crystal; symmetry; functional; remark; result
cubic TcSrO3; -; DFT (r2SCAN); -; "unit cell volume 62.15 Å³; number of formula units Z 1"
TlPtF3; Pm-3m; DFT (r2SCAN); -; "cell volume (Z = 1) 83.20 Å³; volume per atom 16.64 Å³"
InSc2N; C2/m; r2SCAN+D3(BJ); -; unit-cell volume (Z = 2) 134.7 Å³
CoMn3; Immm; DFT (r2SCAN); -; "unit cell volume 103.4 Å³; number of formula units Z 2"
MnLu2Sr2O6; Cmce; PBE+U; -; "unit-cell volume 692.1 Å³; number of atoms in the cell 44; volume per atom 15.73 Å³"
CdPb4S3Se2; I4mm; DFT (r2SCAN); -; "volume of the unit cell 533.4 Å³; number of atoms in the cell 20"
OsMnCsO6; P-31m; CHGNet 0.3.0 (machine-learned potential); -; cell volume (Z = 2) 313.4 Å³
C10H10ClNO3; P21; r2SCAN+rVV10; -; "unit cell volume 466.5 Å³; number of atoms in the cell 50"
CoMoW; Imm2; hybrid DFT (HSE06); -; "cell volume V 83.54 Å³; number of atoms in the cell 6"
RuTiTeO7; P21212; r2SCAN+rVV10; -; "unit cell volume 431.6 Å³; number of atoms in the cell 40"
Ag2Zn3Tl3; R32; vdW-DF-cx; -; "volume of the unit cell (hexagonal axes, 24 atoms) 485.8 Å³; volume per atom 20.24 Å³"
InSb; C2/m; DFT (r2SCAN); -; "unit cell volume 108.8 Å³; number of atoms in the cell 4"
V3LiO8; P21/m; DFT (r2SCAN); -; "unit-cell volume 269.3 Å³; number of atoms in the cell 24"
NiFeSi4; R-3m; PET-OMat-S (machine-learned potential); -; "conventional cell volume (hexagonal axes) 235.1 Å³; number of formula units Z 3"
SrO2; Pa-3; PET-OMat-S (machine-learned potential); -; volume of the conventional unit cell (12 atoms) 196.5 Å³
SnCs2F4; Cmcm; DFT (r2SCAN); -; "cell volume 706.2 Å³; number of atoms in the cell 28"
ZnSrAsF; P4/nmm; r2SCAN+rVV10; -; "unit cell volume 150.6 Å³; number of formula units Z 2"
Zn3Cd2Se3Te2; R3m; HISS+SOC; -; "cell volume (hexagonal axes) 817.8 Å³; number of formula units Z 3; volume per atom 27.26 Å³"
LuYAg6; R-3m; MACE-MPA-0 (machine-learned potential); -; "conventional cell volume (hexagonal axes) 493.4 Å³; number of formula units Z 3"
K3Mg2ZnAs3O12; C2; MACE-MPA-0 (machine-learned potential); -; "unit cell volume (42 atoms) 764.9 Å³; volume per atom 18.21 Å³"
SnGe6Si; P3m1; DFT-LDA; -; unit cell volume (8 atoms) 188.5 Å³
BaCa4Zn; P4/mmm; DFT (r2SCAN); -; "cell volume V (6 atoms) 236.8 Å³; volume per atom 39.47 Å³"
Al3CuPt; P3m1; SevenNet-0 (machine-learned potential); -; "cell volume V 78.51 Å³; number of atoms in the cell 5"
Nb2MgO6; P21/c; DFT (PBEsol); -; "unit-cell volume 213.9 Å³; number of atoms in the cell 18"
Pb4PdPtBa2; Amm2; DFT (r2SCAN); -; unit cell volume (16 atoms) 462.8 Å³
Al5Pt4Ir8Sc9CsTe2; Pmmm; DFT (r2SCAN); -; cell volume V (Z = 1) 547.2 Å³
Bi2Mg2La; P-3m1; DFT (r2SCAN); -; unit cell volume (5 atoms) 154.8 Å³
HfTi2N3; I4/mmm; PW91; -; "unit cell volume 125.9 Å³; number of atoms in the cell 12; volume per atom 10.49 Å³"
MoGeAs; P3212; BEEF-vdW; -; cell volume (9 atoms) 144.7 Å³
SnO2; Pbca; hybrid DFT (HSE06); -; "conventional cell volume 260.3 Å³; number of atoms in the cell 24; volume per atom 10.85 Å³"
hexagonal La2O2S; -; DFT (r2SCAN); -; volume of the conventional unit cell (Z = 1) 99.95 Å³
PtMn3; Pm-3m; hybrid DFT (HSE06); doubtful; unit cell volume (4 atoms) 64.97 Å³